compound, symmetry, method, incompressibility [GPa]
Al5GaP2As4, Cm, GFN1-xTB (tight binding), 67